r2SCAN+rVV10 predicts that R-3m Ba3P2O8(0001) on P41212 SiO2(101) has a work of separation of 0.38 J/m², a shortest distance across of 2.58 Å and an interface dipole of -2.55 eV.